r²SCAN predicts that Cs3Mg2F7 (I4/mmm) has a formation energy per atom of -3.40 eV/atom. r²SCAN predicts that RbSbSe2 (R-3m) has a magnetization M of 0.00 μ_B/atom.